Calculated properties

formula & symmetry & functional & result \\
\hline
orthorhombic Gd$_{2}$VC$_{4}$ & Ibam, no. 72 & PBE+U & unit cell volume (Z = 4) 393.7 Å³ \\
Fr2KAlCl6 & Fm-3m & PBEsol & volume of the unit cell (Z = 4) 1193 Å³ \\